Within r2SCAN+U, monoclinic Mg1 Mn1 O5 P1 in Cc, no. 9 is found to have a rms displacement at 298 K (P, a) of 0.068 Å, a rms displacement at 298 K (P, b) of 0.065 Å, a rms displacement at 298 K (P, c) of 0.070 Å, a rms displacement at 298 K (O, a) of 0.089 Å, a rms displacement at 298 K (O, b) of 0.086 Å and a rms displacement at 298 K (O, c) of 0.092 Å. Within DFT (r2SCAN), GaAlP2 in I-42d is found to have a rms displacement at 298 K (Ga, c) of 0.083 Å, a rms displacement at 298 K (Ga, perpendicular to c) of 0.084 Å, a rms displacement at 298 K (Al, c) of 0.083 Å, a rms displacement at 298 K (Al, perpendicular to c) of 0.083 Å, a rms displacement at 298 K (P, c) of 0.078 Å and a rms displacement at 298 K (P, perpendicular to c) of 0.079 Å. Within DFT (r2SCAN), hexagonal C1 Cd1 F1 O3 Rb1 in P-6c2, no. 188 is found to have a rms displacement at 298 K (O, c) of 0.151 Å, a rms displacement at 298 K (O, perpendicular to c) of 0.113 Å, a rms displacement at 298 K (F, c) of 0.099 Å and a rms displacement at 298 K (F, perpendicular to c) of 0.177 Å. orthorhombic Mg2 S1 Se2 Zn1 in Cmc21, no. 36 was studied in DFT (r2SCAN), where its rms displacement at 298 K (Mg, a) equals 0.114 Å, its rms displacement at 298 K (Mg, b) equals 0.116 Å, its rms displacement at 298 K (Mg, c) equals 0.125 Å, its rms displacement at 298 K (Zn, a) equals 0.117 Å, its rms displacement at 298 K (Zn, b) equals 0.112 Å and its rms displacement at 298 K (Zn, c) equals 0.115 Å. BaTeO4 in P21/c was studied in DFT (r2SCAN), where its rms displacement at 298 K (Ba, a) equals 0.090 Å, its rms displacement at 298 K (Ba, b) equals 0.109 Å, its rms displacement at 298 K (Ba, c) equals 0.097 Å, its rms displacement at 298 K (Te, a) equals 0.086 Å, its rms displacement at 298 K (Te, b) equals 0.070 Å and its rms displacement at 298 K (Te, c) equals 0.084 Å. Within r2SCAN+rVV10, monoclinic Ca1 In2 Sn1 Te4 in P2/m, no. 10 is found to have a rms displacement at 298 K (Sn, a) of 0.130 Å, a rms displacement at 298 K (Sn, b) of 0.123 Å, a rms displacement at 298 K (Sn, c) of 0.133 Å, a rms displacement at 298 K (Te, a) of 0.118 Å, a rms displacement at 298 K (Te, b) of 0.116 Å and a rms displacement at 298 K (Te, c) of 0.121 Å. layered double perovskite Cs4Bi2MnCl12 was studied in r2SCAN+U+rVV10, where its rms displacement at 298 K (Cl, c) equals 0.185 Å and its rms displacement at 298 K (Cl, perpendicular to c) equals 0.185 Å. Within DFT (r2SCAN), monoclinic Cu1 La1 Mg1 S3 in P21/m, no. 11 is found to have a rms displacement at 298 K (Mg, a) of 0.101 Å, a rms displacement at 298 K (Mg, b) of 0.104 Å, a rms displacement at 298 K (Mg, c) of 0.103 Å, a rms displacement at 298 K (S, a) of 0.093 Å, a rms displacement at 298 K (S, b) of 0.086 Å and a rms displacement at 298 K (S, c) of 0.088 Å.